## SnGeO4 [P21/c]
rigid-ion Morse (force field) results
conventional cell volume: 127.4 Å³
number of formula units Z: 2
volume per atom: 10.62 Å³

## SrAu<sub>2</sub>Al<sub>3</sub> [P6/mmm, #191]
PET-OMAD-S (machine-learned potential) results
unit cell volume: 116.7 Å³
number of atoms in the cell: 6

## Pb<sub>2</sub>HfGeO<sub>6</sub> [R3, #146]
r2SCAN+rVV10 results
unit-cell volume (hexagonal axes, Z = 3): 471.6 Å³
volume per atom: 15.72 Å³

## Ag<sub>8</sub>Cd<sub>4</sub>HfSi<sub>3</sub>Te<sub>8</sub>Se<sub>8</sub> [C2, #5]
r2SCAN+rVV10 results
unit cell volume (Z = 2): 1818 Å³
volume per atom: 28.41 Å³

## PdNiGe2 [Pmn21]
PBEsol results
volume of the conventional unit cell (8 atoms): 116.5 Å³

## SrCuSi2 [Cmcm]
PBEsol results
conventional cell volume: 297.8 Å³
number of atoms in the cell: 16
volume per atom: 18.61 Å³

## LiBiNiF6 [P42nm]
r2SCAN+U results
unit-cell volume (18 atoms): 236.3 Å³

## δ′-niobium(III) nitride [P6<sub>3</sub>/mmc, #194]
WC results
cell volume V: 42.29 Å³
number of atoms in the cell: 4
volume per atom: 10.57 Å³

## ScIn2GaO6 [R3]
PBE results
conventional cell volume (hexagonal axes): 362.4 Å³
number of formula units Z: 3

## NbVBr6 [R-3]
r2SCAN+U results
cell volume V (hexagonal axes): 662.4 Å³
number of atoms in the cell: 24

## BaY2MgO5 [Immm]
r2SCAN+rVV10 results
cell volume V (18 atoms): 245.2 Å³

## MgO [Fm-3m]
revPBE+D3(BJ) results
cell volume (8 atoms): 75.01 Å³
volume per atom: 9.376 Å³

## TiWB [Fmmm, #69]
r2SCAN results
unit cell volume: 293.0 Å³
number of atoms in the cell: 24

## Zr5NiSb9 [P4/n]
r2SCAN results
volume of the unit cell: 693.9 Å³
number of atoms in the cell: 30
volume per atom: 23.13 Å³

## Tl<sub>2</sub>Nb<sub>2</sub>O<sub>7</sub> [I2<sub>1</sub>2<sub>1</sub>2<sub>1</sub>, #24]
SCAN results
volume of the conventional unit cell (Z = 4): 605.9 Å³

## Sc<sub>2</sub>Pd<sub>4</sub>ZnGa [P4/mmm, #123]
MACE-MPA-0 (machine-learned potential) results
unit cell volume: 130.2 Å³
number of atoms in the cell: 8

## C<sub>12</sub>H<sub>12</sub>N<sub>2</sub>O<sub>5</sub> [P-1, #2]
r2SCAN+rVV10 results
cell volume: 569.2 Å³
number of formula units Z: 2

## KAuSe2 [Immm]
r2SCAN results
cell volume V: 223.9 Å³
number of atoms in the cell: 8

## TiNb<sub>3</sub>Se<sub>8</sub> [P-3m1, #164]
r2SCAN+D3(BJ) results
volume of the conventional unit cell (Z = 1): 263.0 Å³
volume per atom: 21.92 Å³

## LiLu<sub>2</sub>NbO<sub>6</sub> [R3, #146]
BLYP results
volume of the unit cell (hexagonal axes, Z = 3): 410.9 Å³

## B<sub>6</sub>N<sub>6</sub>H<sub>10</sub> [C2/c, #15]
r2SCAN+rVV10 results
conventional cell volume (Z = 4): 802.6 Å³

## K<sub>6</sub>Zn<sub>3</sub>O [C2/m, #12]
HSE06 results
unit cell volume: 754.7 Å³
number of formula units Z: 2

## wurtzite CdSe [P63mc]
LDA results
conventional cell volume (4 atoms): 110.2 Å³

## In₂TeSSe [#9]
SevenNet-l3i5 (machine-learned potential) results
cell volume V: 742.2 Å³
number of atoms in the cell: 20
volume per atom: 37.11 Å³